Computed values

formula, symmetry, case, theory, result, experiment
aluminium phosphide (AlP), P42/mnm, -, r2SCAN meta-GGA, energy above the ground-state hull 72 meV per atom; cohesive energy E_c 4.16 eV per atom; crystallographic density D_x 2.24 g/cm^3, "AlP (sphalerite, F-43m): density = 2.36 g/cm³ (X-ray density); AlP (zincblende, F-43m): cohesive energy = 198 kcal/mol"
Sr2MgAs2, Cmc21, Fe on Mg's site, r²SCAN+rVV10 with HSE06 band edges, emission linewidth at 300 K for electron capture by the +1 charge state 0.31 eV, -
FeSbSe, P21/c, Cl(Se), r²SCAN with HSE06 band edges, number of unpaired electrons in the +1 charge state 0.00; number of unpaired electrons in the 0 charge state 1, -
In3Al2BP6, P3m1, -, DFT (PBEsol), ΔE_f -0.2 eV per atom, -